Task: estimate the r2SCAN result for Cu2ZnSiSe2S2 (C2).
Answer: bulk-to-shear modulus ratio 2.29, longitudinal wave velocity 5.16 km/s, v_t 2.71 km/s, v_m 3.03 km/s, Debye temperature θ_D 336 K and minimum lattice thermal conductivity κ_min 0.81 W/(m·K)

Task: estimate the r2SCAN+rVV10 result for KC6HO4Cl2·2H2O (P2_1/c).
Answer: elastic stiffness C11 47.6 GPa, elastic stiffness C12 17.4 GPa, elastic stiffness C13 12.1 GPa, elastic stiffness C22 69.9 GPa, elastic stiffness C23 11.4 GPa and elastic stiffness C33 29.4 GPa

Q: What does r2SCAN+U give for Mg3MnO4 (Cmmm)?
A: The bulk modulus B_0 is 165 GPa.

Task: estimate the r2SCAN result for V3Mo (Fm-3m).
Answer: absorption cross section per particle volume (C_abs/V) for a small sphere immersed in water, 400 to 700 nm 10 μm²/μm³ and absorption cross section per particle volume (C_abs/V) for a small sphere immersed in water, 700 to 1350 nm 4.6 μm²/μm³

Q: What does BEEF-vdW give for Ti3Se2S4 (C2/m) (at 4 GPa)?
A: The calculated energy gap is 0.0 eV.

Task: estimate the r2SCAN result for HfCu6Zn6 (Immm).
Answer: CIE 1976 lightness 86, a* -1, b* 13 and C* (CIELAB color) 13

Task: estimate the r2SCAN result for LaZn2GeN (Cmcm).
Answer: shear modulus μ 48.5 GPa, Young's modulus E 126 GPa, ν 0.29, calculated density 7.03 g/cm3, bulk modulus of elasticity 101 GPa and A_U 0.46

Task: estimate the SevenNet-0 (machine-learned potential) result for Cs4RbCuO2Te (P4/mmm) ([110]–[001] shear strain: +1.12%).
Answer: lowest zone-center optical phonon frequency (negative if imaginary) 30.00 1/cm

Q: What does HSE06 give for CeMnON (Pmc2_1)?
A: The calculated energy gap is 1.3 eV.

Q: What does r2SCAN give for La5Cu2Ag (I4/mcm) (remark: elastically unstable)?
A: The calculated density is 6.73 g/cm3.

Task: estimate the LDA result for MgCd3OTe3 (Pm) (remark: doubtful: it includes the strain energy of another functional's geometry).
Answer: enthalpy of formation -0.6 eV per atom

Q: What does r2SCAN give for Ni4IrPt5 (P4/mmm)?
A: The absorption cross section per particle volume (C_abs/V) for a small sphere immersed in water, 400 to 700 nm is 12 μm²/μm³ and the absorption cross section per particle volume (C_abs/V) for a small sphere immersed in water, 700 to 1350 nm is 2.5 μm²/μm³.

Q: What does r2SCAN give for KSnPS4 (P21/c) (at 300 K)?
A: The median MFP of heat-carrying phonons is 6.7 nm, the median velocity of the phonons responsible for heat conduction is 1.5 km/s and the median lifetime of the phonons responsible for heat conduction is 4.0 ps.

Q: What does r2SCAN give for ZrNiAuSi2 (I-4m2)?
A: The density of states within about 0.4 eV of the Fermi energy is 0.360 states/eV per atom.

Q: What does r2SCAN give for Mg4B6O12Se (I-43m)?
A: The B quadrupolar coupling magnitude is 0.132 MHz, the highest B NQR frequency is 0.066 MHz, the principal component of the electric field gradient at the oxygen site is 9.75 ×10²¹ V/m², the EFG asymmetry (O) is 0.57, the O quadrupolar coupling magnitude is 6.03 MHz and the highest O NQR frequency is 1.71 MHz.

Q: What does r2SCAN+SOC give for CsRbTiSe2S (C2/m)?
A: The valence-band spin splitting is 0.00 meV, the valence-band linear Rashba/Dresselhaus spin-splitting coefficient is 0.00 eV Å, the conduction-electron spin splitting is 0.00 meV and the coefficient α of the linear-in-k spin splitting in the conduction band is 0.00 eV Å.

Q: What does r2SCAN with HSE06 band edges give for a substitutional N impurity at the O site (N_O) in ordered Sn0.75Ge0.25O2 (Immm) (Wyckoff position 4h (0, 0.2, 0.5))?
A: The free-to-bound emission linewidth at 300 K (hole capture in charge state -1) is 0.62 eV.

Task: estimate the r2SCAN result for LaNiPdSb2 (P4/nmm).
Answer: principal component of the electric field gradient at the lanthanum site -0.75 ×10²¹ V/m², EFG asymmetry (La) 0.00, La quadrupolar coupling magnitude 3.73 MHz, highest La NQR frequency 0.799 MHz, principal component of the electric field gradient at the nickel site -0.25 ×10²¹ V/m² and EFG asymmetry (Ni) 0.00

Q: What does HSE06 give for Ag2ZnSiSTe3 (Cm)?
A: The calculated energy gap is 1.0 eV.

Q: What does r2SCAN give for ZnGa4Al4 (I4/mmm)?
A: The interband part of Im ε(ω) at a photon energy of 3 eV is 5.3 and the interband part of Im ε(ω) at a photon energy of 5 eV is 1.0.

Q: What does r2SCAN give for Hf3Fe4P4 (Immm)?
A: The ρλ product along the least favorable axis is 27.0 ×10⁻¹⁶ Ω m² and the transport spin polarization is 4 %.

Q: What does r2SCAN+rVV10 with HSE06 band edges give for Ba on Cs's site in anti-CdCl2-type Cs2O (R-3m) (remark: further charges may be stable)?
A: The donor level (+/0) above E_v is 2.06 eV.

Q: What does r2SCAN give for Mg3Ir5Si2 (P4/mbm)?
A: The principal component of the electric field gradient at the silicon site is 1.68 ×10²¹ V/m².

Q: What does r2SCAN with HSE06 band edges give for Zr on La's site in LaV3O9 (P21/m)?
A: The donor level (+/0) above E_v is 2.67 eV and the donor level (+/0) below E_c is 1.53 eV.

Q: What does r2SCAN give for Ru2Rh3Al5 (P4/mmm)?
A: The calculated energy gap is 0.0 eV.

Task: estimate the r2SCAN result for RuRh9Pt2 (P4/mmm).
Answer: Ru 4d PDOS per atom integrated over occupied states 7.1, occupied Ru 4d band centre relative to E_F -3.14 eV, Rh 4d PDOS per atom integrated over occupied states 8.1, occupied Rh 4d band centre relative to E_F -3.10 eV, Pt 5d PDOS per atom integrated over occupied states 8.8 and occupied Pt 5d band centre relative to E_F -4.02 eV

Task: estimate the r2SCAN result for Y2ScZn3 (P4/mmm).
Answer: elastic stiffness C11 103 GPa, elastic stiffness C12 52.4 GPa, elastic stiffness C13 54.1 GPa, elastic stiffness C33 108 GPa, elastic stiffness C44 54.4 GPa and elastic stiffness C66 57.7 GPa

Q: What does vdW-DF2 give for ordered Hf0.25Zr0.25Ti0.5NbGe (Amm2)?
A: The density of states within about 0.4 eV of the Fermi energy is 0.572 states/eV per atom.

Q: What does HSE06 give for the (100) ordered Mg0.4Cd0.4Zn0.2S surface (Imm2) (film 4.0 angstroms in thickness)?
A: The γ_surf is 0.4 J/m^2.

Q: What does r2SCAN give for Sc2ZnAl3 (R-3m)?
A: The μ_Sc is 0.12 μ_B.

Q: What does r2SCAN give for La6AgAu5 (Immm)?
A: The DOS at the Fermi level is 0.79 per eV per atom.

Q: What does r2SCAN give for ZrRh4Zn2Ga (P4/mmm)?
A: The unscreened Drude plasma frequency ħω_p is 3.84 eV, the energy of the lowest plasmon mode is 13.92 eV, the solar absorptance α_s (opaque) is 47 %, the visible transmittance T_vis at a film thickness of 10 nm is 20 %, the width of the energy range where the principal components of Re ε differ in sign is 0.00 eV and the mean imaginary dielectric constant ε₂ due to interband transitions at wavelengths of 800 to 2500 nm is 24.